Computed values

## tetragonal Au4Sc (I4/m, No. 87)
PBEsol + SOC results
T_c using a Morel–Anderson pseudopotential μ* of 0.10: 0.00 K
T_c using a Morel–Anderson pseudopotential μ* of 0.16: 0.00 K

## orthorhombic Al2Ca6Sb (Immm, No. 71)
DFT-r2SCAN results
calcium 3d density of states at the Fermi energy per eV per calcium atom: 0.51
aluminum 3p density of states at the Fermi energy per eV per aluminum atom: 0.68
antimony 5s density of states at the Fermi energy per eV per antimony atom: 0.013
antimony 5p density of states at the Fermi energy per eV per antimony atom: 0.11

## I4/mcm Mo5Si3(101) on R3m GeTe(11-20)
r²SCAN+rVV10 with HSE06 band edges results
remark: this method failed a lab check: a barrier's change between two metals on one substrate
n-type barrier height: 0.844 eV

## monoclinic GaAlIn4N6 (Pm, No. 6), +1% uniaxial deformation along [100]
DFT-HSE06 results
lowest zone-center optical phonon frequency (negative if imaginary): 81.90 1/cm

## triclinic FeLiHP2O7 (P-1, No. 2)
r²SCAN+U results
energy above the convex hull: 16 meV per atom
calculated density: 3.13 g/cm³

## hexagonal ordered YCuGe0.5Si0.5 (P-6m2, No. 187)
DFT-r2SCAN results
interband contribution to ε_2 at 0.5 eV: 7.0
interband contribution to ε_2 at 0.75 eV: 6.6
interband contribution to ε_2 at 1 eV: 56
interband contribution to ε_2 at 1.25 eV: 41
interband contribution to ε_2 at 1.5 eV: 25
interband contribution to ε_2 at 2 eV: 13

## hexagonal Rh3Ru4 (P63/m, No. 176), V_Rh^0 defect, cell size N_atoms = 28
MS-PBEl results
electronic DOS in a window of about ±0.4 eV centered on the Fermi energy: 1.003 states/eV per atom

## trigonal SrAlP2O8 (P-3m1, No. 164)
DFT-r2SCAN results
n(Al 3p) per atom summed over filled states: 0.7
centroid of the occupied Al 3p PDOS (E_F = 0): -6.10 eV
n(P 3p) per atom summed over filled states: 1.0
centroid of the occupied P 3p PDOS (E_F = 0): -5.10 eV
n(O 2p) per atom summed over filled states: 5.0
centroid of the occupied O 2p PDOS (E_F = 0): -2.84 eV